Simulation summary

Calculations on GdCuW2O8 (space group P-1) with DFT-r2SCAN yield a G of 45.5 GPa, a Young's modulus of elasticity of 121 GPa, a Poisson's ratio ν of 0.33, a theoretical density of 7.90 g/cm³, a B of 117 GPa and a universal elastic anisotropy (AU) of 0.43.